DFT results

CaPd3V4O12 [Im-3] by r2SCAN → net moment per formula unit 4.0 μB
monoclinic TiCl$_{3}$ [No. 12] by r2SCAN+rVV10 → magnetic moment 1.0 μB per formula unit
tetragonal Re$_{4}$Fe$_{2}$PtNi$_{3}$ [No. 99] by LDA (remark: another spin order may be lower) → total magnetic moment 4.02 μB per formula unit
hexagonal Gd$_{3}$Ag$_{3}$GeSi$_{2}$ [No. 189] by r2SCAN → total spin moment 0.00 μB per formula unit
trigonal SnNi$_{2}$S$_{3}$ [No. 164] by PBEsol (remark: doubtful) → total magnetic moment per formula unit 0.23 μB
hexagonal LaHg$_{2}$ [No. 191] by r2SCAN+rVV10 → total magnetic moment 0.26 μB/formula unit
tetragonal Fe$_{6}$CoPt [No. 123] by PW91 → net moment 18.0 μB/formula unit
monoclinic BaIn$_{2}$As$_{2}$ [No. 10] by r2SCAN+rVV10 → total spin moment per formula unit 0.00 μB